DFT results

Formula & Symmetry & Theory & Volume [Å³ per atom] \\
\hline
Li$_4$Ni$_3$Mn$_5$O$_{16}$ & #10 & r2SCAN+U & 9.7 \\